Task: estimate the rev-vdW-DF2 result for Al4S4TeSe (space group Cm).
Answer: formation energy per atom -0.97 eV/atom

Q: What does DFT-r2SCAN give for La5NiAg4 (space group P4/mmm)?
A: The 4d-projected electron count per Ag site in the occupied bands is 9.7 and the centroid of the occupied Ag 4d PDOS (E_F = 0) is -5.09 eV.

Task: estimate the DFT-r2SCAN result for Mn6ScSi6 (space group P6/mmm, hexagonal).
Answer: formation energy per atom -0.43 eV/atom

Task: estimate the DFT-r2SCAN result for CaN (space group C2/m, monoclinic) (600 K).
Answer: κ_ph ∥ a 2.1 W/(m K), lattice thermal conductivity along the b axis 4.4 W/(m K) and κ_lat (c axis) 3.3 W/(m K)